DFT results

La2MnGe3 (Fmmm) by r²SCAN -> partial DOS of La 5d states at EF per eV and La atom 0.47, partial DOS of La 4f states at EF per eV and La atom 0.095, partial DOS of Mn 3d states at EF per eV and Mn atom 0.70, partial DOS of Ge 4s states at EF per eV and Ge atom 0.030, partial DOS of Ge 4p states at EF per eV and Ge atom 0.15
Ba2TeF2 (I4/mmm) by r2SCAN+rVV10 -> mean Bader charge on barium atoms 1.56 e, mean Bader charge on tellurium atoms -1.40 e, mean Bader charge on fluorine atoms -0.86 e
Hf4TiSe8Te2 (P3m1) by rev-vdW-DF2 -> mean atomic volume 25 Å³/atom
half-Heusler ScPdBi (F-43m), Bi and Sc on each other's sites, charge: 0 by r²SCAN -> ΔE for site exchange of a nearby atom pair 4.30 eV
Ba2Cd(BO3)2 (C2/m) by r2SCAN shifted to the HSE06 gap -> direct-transition absorption onset at α = 1 × 10⁴ cm⁻¹ 5.70 eV, calculated energy difference ΔE (absorption onset minus band gap) 0.67 eV, direct-transition absorption onset at α = 10 × 10⁴ cm⁻¹ 6.76 eV, optical absorption coefficient for vertical transitions at a wavelength of 589 nm 0.00 per μm, ideal solar cell efficiency for a 0.5 μm thick absorber with direct absorption only 0.0 %
K2HfF4Br2 (C2/m) by PBEsol -> mean atomic volume 27 Å³/atom
CaCu2O2 (I4_1/amd) by r²SCAN -> bulk modulus B0 92 GPa
GaAl3N4 (P-43m) by r²SCAN -> ωLO,max 874 cm-1
K2NaBP2 (C2/m) by r2SCAN+rVV10 -> one-dimensional r.m.s. amplitude of vibration of potassium atoms at 0 K 0.069 Å, one-dimensional r.m.s. amplitude of vibration of sodium atoms at 0 K 0.075 Å, one-dimensional r.m.s. amplitude of vibration of boron atoms at 0 K 0.070 Å, one-dimensional r.m.s. amplitude of vibration of phosphorus atoms at 0 K 0.065 Å
ZnSnTeO6 (P321), electron carriers by r2SCAN + spin-orbit coupling -> largest ratio of power factor to scattering time at room temperature 2.1 ×10¹⁰ W/(m K² s), largest ratio of power factor to scattering time at 600 K 5.8 ×10¹⁰ W/(m K² s), largest ratio of power factor to scattering time at 900 K 11 ×10¹⁰ W/(m K² s)
BHS (R3m) by r2SCAN+rVV10 -> calculated band gap Eg 4.0 eV
LiCuTa2S4 (P2_1/m) by r²SCAN -> heat of formation -1.2 eV atom⁻¹
Y2FeB6 (Pbam) by r²SCAN -> crystal density 5.35 g/cc, energy relative to the most stable decomposition products 8 meV atom⁻¹, cohesive energy Ec 6.16 eV atom⁻¹, N(EF) 0.11 per eV per atom
Sc2Co3Sn (P63/mmc), 119Sn Mössbauer spectrum by r²SCAN -> isomer shift (IS) at the Sn site relative to CaSnO3 or SnO2 1.50 mm/s, quadrupole splitting ΔEQ of Sn -0.03 mm/s
YPt2Zn9 (I4_1/amd) by r²SCAN -> partial DOS of Y 4d states at EF per eV and Y atom 1.15, partial DOS of Pt 5d states at EF per eV and Pt atom 0.28, partial DOS of Zn 3d states at EF per eV and Zn atom 0.010
Rb2Mg2AsSb (P4mm) by optPBE-vdW -> lowest Γ-point phonon frequency excluding acoustic modes (imaginary reported as negative) 64.08 cm-1